Simulation summary

r2SCAN+SOC run on cubic Sr₂BiFeO₆ (strontium bismuth iron oxide) (Fm-3m, #225) finished: Fe orbital magnetic moment (spin quantization axis along a) = 0.013 μB
r2SCAN+SOC run on LaCrFeC2 (I-4m2) finished: Fe orbital magnetic moment (spin quantization axis along c) = 0.034 μB, Cr orbital magnetic moment (spin quantization axis along a) = -0.008 μB, Fe orbital magnetic moment (spin quantization axis along a) = 0.043 μB
r2SCAN+SOC run on monoclinic intermetallic Fe₂Pt₂Cu₃ (C2/m, #12) finished: m_orb(Pt) for M ∥ b = 0.082 μB
r2SCAN+SOC run on hexagonal intermetallic VCoIr (P6₃/mmc, #194) finished: V orbital magnetic moment (spin quantization axis along c) = 0.014 μB, Co orbital magnetic moment (spin quantization axis along c) = 0.013 μB, V orbital magnetic moment (spin quantization axis along a) = 0.002 μB, Co orbital magnetic moment (spin quantization axis along a) = 0.041 μB
r2SCAN+SOC run on orthorhombic intermetallic CaCo₆Ga₆ (Immm, #71) finished: m_orb(Ca) for M ∥ b = -0.001 μB, Ca orbital magnetic moment (spin quantization axis along c) = -0.003 μB
r2SCAN+SOC run on tetragonal Al₂RhNiCo₂Mn₂ (P-4m2, #115) finished: Ni orbital magnetic moment (spin quantization axis along c) = 0.022 μB, Rh orbital magnetic moment (spin quantization axis along c) = -0.007 μB, Ni orbital magnetic moment (spin quantization axis along a) = 0.022 μB, Rh orbital magnetic moment (spin quantization axis along a) = -0.011 μB
r2SCAN+SOC run on cubic Ca₃Fe₄Ge₄ (calcium iron germanide) (I-43m, #217) finished: Fe orbital magnetic moment (spin quantization axis along a) = 0.057 μB
r2SCAN+SOC run on CoIr2 (Cmcm) finished: Co orbital magnetic moment (spin quantization axis along c) = 0.057 μB
r2SCAN+SOC run on trigonal intermetallic Fe₇Ni₂ (P-3m1, #164) finished: Ni orbital magnetic moment (spin quantization axis along c) = 0.066 μB, Ni orbital magnetic moment (spin quantization axis along a) = 0.064 μB
r2SCAN+SOC run on orthorhombic intermetallic Y₂CoCu (Amm2, #38) finished: m_orb(Co) for M ∥ b = 0.061 μB, Co orbital magnetic moment (spin quantization axis along c) = 0.067 μB
r2SCAN+SOC run on tetragonal intermetallic CoPdAl₂ (P4/mmm, #123) finished: Pd orbital magnetic moment (spin quantization axis along c) = 0.006 μB, Co orbital magnetic moment (spin quantization axis along a) = 0.039 μB, Pd orbital magnetic moment (spin quantization axis along a) = 0.001 μB
r2SCAN+SOC run on rhombohedral intermetallic TaV₃Ru₄ (R-3m, #166) finished: Ta orbital magnetic moment (spin quantization axis along c) = -0.003 μB, Ta orbital magnetic moment (spin quantization axis along a) = -0.006 μB
r2SCAN+SOC run on tetragonal intermetallic Zr₄MnFe₃ (P4/mmm, #123) finished: Mn orbital magnetic moment (spin quantization axis along c) = -0.018 μB
r2SCAN+SOC run on tetragonal intermetallic VWPt₄ (P4/mmm, #123) finished: V orbital magnetic moment (spin quantization axis along a) = 0.043 μB
r2SCAN+SOC run on rhombohedral AgZnF₆ (silver zinc fluoride) (R-3, #148) finished: orbital contribution to the Ag magnetic moment with spins oriented along [0.81 1 0.23] = 0.010 μB, orbital contribution to the F magnetic moment with spins oriented along [0.81 1 0.23] = 0.001 μB, orbital contribution to the Ag magnetic moment with spins oriented along [1 0.23 −0.26] = 0.073 μB, orbital contribution to the F magnetic moment with spins oriented along [1 0.23 −0.26] = -0.003 μB
r2SCAN+SOC run on tetragonal intermetallic CoNiRh₄Ga₂ (P4/mmm, #123) finished: Co orbital magnetic moment (spin quantization axis along c) = 0.098 μB, Ni orbital magnetic moment (spin quantization axis along c) = 0.079 μB, Co orbital magnetic moment (spin quantization axis along a) = 0.100 μB, Ni orbital magnetic moment (spin quantization axis along a) = 0.085 μB